Computed values

TiHfGe2O8 (I-4) by PET-MAD-S 1.6 (machine-learned potential) → unit-cell volume 237.5 Å³, number of formula units Z 2
Al3InO6 (R3) by SevenNet-0 (machine-learned potential) → unit-cell volume (hexagonal axes) 291.3 Å³, number of formula units Z 3
ThSi (Fm-3m) by r2SCAN+rVV10 → unit-cell volume (8 atoms) 219.7 Å³
MoSi2-type Ti2Pd (I4/mmm) by EAM (force field) → unit-cell volume (6 atoms) 103.0 Å³, volume per atom 17.16 Å³
YMg2 (I4_1/amd) by SevenNet-0 (machine-learned potential) → unit-cell volume (24 atoms) 631.2 Å³
Mo5NiSi2 (P-4m2) by r²SCAN → unit-cell volume (Z = 1) 113.0 Å³
RhCa2F8 (C2/m) by GGA-PBEsol → unit-cell volume 293.5 Å³, number of formula units Z 2, volume per atom 13.34 Å³
calcite-type FeBO3 (R-3c) by HSE06+D3 (remark: D3 may have made this false) → unit-cell volume (hexagonal axes, Z = 6) 264.9 Å³, volume per atom 8.830 Å³
ordered HfTiGe0.5Si0.5 (P4mm) by MACE-MPA-0 (machine-learned potential) → unit-cell volume (6 atoms) 104.1 Å³
ordered TlGaSTe0.5Se0.5 (Pm) by DFT-LDA → unit-cell volume 191.9 Å³, number of atoms in the cell 8
Sc2SbS (R3m) by PET-OMAD-S (machine-learned potential) → unit-cell volume (hexagonal axes, Z = 3) 244.4 Å³
MoSnO4 (Pnma) by r²SCAN → unit-cell volume (24 atoms) 424.3 Å³, volume per atom 17.68 Å³
Sn4Hg2Se5Te (P3m1) by r²SCAN → unit-cell volume 321.1 Å³, number of formula units Z 1, volume per atom 26.75 Å³
InCa3O (Pm-3m) by GGA-PBEsol → unit-cell volume 112.1 Å³, number of atoms in the cell 5
MoW2Ni3P3 (Amm2) by MACE-MPA-0 (machine-learned potential) → unit-cell volume 218.4 Å³, number of formula units Z 2
1T-TiS2 by LAK → unit-cell volume (3 atoms) 62.19 Å³
MgPbS2 (R3m) by r2SCAN+rVV10 → unit-cell volume (hexagonal axes, Z = 3) 333.0 Å³
Ga16Al15Si2As31 (R3m) by r2SCANh → unit-cell volume (hexagonal axes, Z = 3) 4347 Å³
Pd2Gd4LiSb (I4/mcm) by r²SCAN → unit-cell volume 800.3 Å³, number of formula units Z 4
NaTl-type GaLi by GGA-PBE → unit-cell volume 244.6 Å³, number of atoms in the cell 16
ZnCa3O4 (P-43m) by vdW-DF2 → unit-cell volume (Z = 1) 137.4 Å³
ordered GaP0.25As0.375Sb0.375 (P3m1) by MACE-MPA-0 (machine-learned potential) → unit-cell volume (16 atoms) 404.2 Å³
AlLi2KF6 (P6_322) by r²SCAN → unit-cell volume 260.6 Å³, number of formula units Z 2
NaInZrSe3 (P21/m) by r2SCAN+rVV10 → unit-cell volume 300.5 Å³, number of atoms in the cell 12
AcPbO2Cl (I4mm) by r2SCAN+rVV10 → unit-cell volume 214.5 Å³, number of atoms in the cell 10, volume per atom 21.45 Å³
Y2CN2O2 (P6_3/mmc) by WC → unit-cell volume 190.4 Å³, number of formula units Z 2
InTiSc2 (P4/mmm) by PET-OMat-S (machine-learned potential) → unit-cell volume (4 atoms) 86.90 Å³
Cs8Hg7CrH8F48 (Cm) by r²SCAN → unit-cell volume 2349 Å³, number of atoms in the cell 144, volume per atom 16.31 Å³
Sc3O3(OH)2F (Pmn21) by r²SCAN → unit-cell volume 227.0 Å³, number of formula units Z 2
Ga2InPd (Cmcm) by r²SCAN → unit-cell volume 289.3 Å³, number of atoms in the cell 16
Zn2AgAu2La (P-3m1) by PBEsol+D3 → unit-cell volume (Z = 1) 113.3 Å³
AlFe3O6 (R3) by r²SCAN → unit-cell volume (hexagonal axes) 289.2 Å³, number of atoms in the cell 30, volume per atom 9.640 Å³